Computed values

Task: estimate the GGA-PBE result for CdSb (Pbca).
Answer: cell volume V 484.1 Å³ and number of atoms in the cell 16

Q: What does GGA-PBE give for trigonal Br2InK (P-3m1, trigonal)?
A: The unit cell volume is 151.1 Å³ and the number of formula units Z is 1.

Q: What does MACE-MPA-0 (machine-learned potential) give for tetragonal HfMnSc2 (P4/mmm, tetragonal)?
A: The volume of the unit cell is 81.16 Å³ and the number of formula units Z is 1.

Task: estimate the GGA-PBEsol result for GaAlO3 (R3).
Answer: unit cell volume (hexagonal axes) 285.8 Å³ and number of formula units Z 6

Task: estimate the DFT-LDA result for ZnTa2N4 (Fd-3m).
Answer: unit cell volume 640.0 Å³ and number of atoms in the cell 56

Task: estimate the GGA-PBEsol result for tetragonal Nb2Si2Ti (P4/mbm, tetragonal).
Answer: unit cell volume (10 atoms) 152.8 Å³ and volume per atom 15.28 Å³

Q: What does r²SCAN give for orthorhombic Mo2O5Sr2 (Cmmm, orthorhombic)?
A: The volume of the unit cell is 499.0 Å³ and the number of formula units Z is 4.

Q: What does r²SCAN give for rhombohedral GeS2Sn (R3m, rhombohedral)?
A: The unit cell volume (hexagonal axes) is 330.1 Å³ and the number of formula units Z is 3.